When CuNi₂O₄ (Fd3̄m, No. 227) is calculated with MACE-MPA-0 (machine-learned potential), the conventional cell volume is 564.8 Å³, the number of atoms in the cell is 56 and the volume per atom is 10.09 Å³. We ran GGA-PBEsol on NiSiTe (F4̄3m, No. 216) and found that its unit cell volume (12 atoms) is 215.6 Å³. When rock-salt ZrC (Fm-3m) is calculated with GGA-PBE, the cell volume V (8 atoms) is 104.5 Å³. We ran PBE+D3 on Ba₄Ge₃S₉Cl₂ (P6₃, No. 173) and found that its unit cell volume is 994.7 Å³ and its number of atoms in the cell is 36. We ran r²SCAN on TiRu3C (Pm-3m) and found that its cell volume (5 atoms) is 64.00 Å³. When FeRhO₂(SO₄) (P1̄, No. 2) is calculated with r2SCAN+U+rVV10, the cell volume (Z = 2) is 198.4 Å³. When WSnTe₄ (Imma, No. 74) is calculated with r²SCAN, the cell volume (24 atoms) is 782.9 Å³. When TaF₃Cl (Pm3̄m, No. 221) is calculated with LDA, the unit cell volume is 63.28 Å³ and the number of formula units Z is 1. We ran GGA-PBEsol on Zr₂InAl (I4̄m2, No. 119) and found that its volume of the conventional unit cell is 164.0 Å³ and its number of atoms in the cell is 8. We ran PET-MAD-S 1.6+D3(BJ) (machine-learned potential) on MoW₃S₄Se₄ (P1, No. 1) and found that its cell volume V is 231.1 Å³ and its number of atoms in the cell is 12. We ran r²SCAN on Pd₂MnSn (Fm3̄m, No. 225) and found that its volume of the unit cell is 261.6 Å³ and its number of formula units Z is 4. When InAl2 (Cmcm) is calculated with vdW-DF-cx, the conventional cell volume is 247.0 Å³ and the number of atoms in the cell is 12.